Within PET-OMat-S (machine-learned potential), Cu2Be [I4/mmm] (remark: without LO-TO splitting) is found to have a highest zone-center phonon frequency of 451 cm⁻¹.

AgPd2Y5 [I4/mcm] was studied in DFT-r2SCAN, where its magnetisation equals 0.036 T and its spin polarisation at Fermi level equals 3 %.